| Crystal | Space group | Theory | Result |
|---|---|---|---|
| HgGeH6 | Fm-3m, cubic | SevenNet-l3i5 (machine-learned potential) | unit-cell volume (32 atoms) 370.6 Å³ |
| AgAuAl | Cmcm, orthorhombic | DFT (r2SCAN) | conventional cell volume (12 atoms) 195.9 Å³ |